We ran DFT (r2SCAN) on ZrZn22 [Fd-3m, cubic] and found that its average Bader volume per Zr atom is 15.3 Å^3 and its average Bader volume per Zn atom is 14.6 Å^3. We ran DFT (r2SCAN) on YbRh3C [Pm-3m, cubic] and found that its average Bader volume per Yb atom is 13.4 Å^3, its average Bader volume per Rh atom is 16.5 Å^3 and its average Bader volume per C atom is 7.6 Å^3. When Co3Se4 [C2/m] is calculated with DFT (r2SCAN), the average Bader volume per Co atom is 10.5 Å^3 and the average Bader volume per Se atom is 21.7 Å^3. When Pd3Zn [Pm-3m] is calculated with DFT (r2SCAN), the average Bader volume per Pd atom is 15.6 Å^3 and the average Bader volume per Zn atom is 11.2 Å^3.